DFT results

Calculations on PtGaAl (F-43m) with r²SCAN yield a hull distance of 8 meV per atom, a cohesive energy per atom of 4.84 eV/atom, a DOS at EF of 0.36 per eV per atom, an unenhanced Sommerfeld coefficient γ of 2.58 mJ/(mol K²), a D_calc of 9.37 g/cm3 and a formation energy with SOC of -0.796 eV/atom.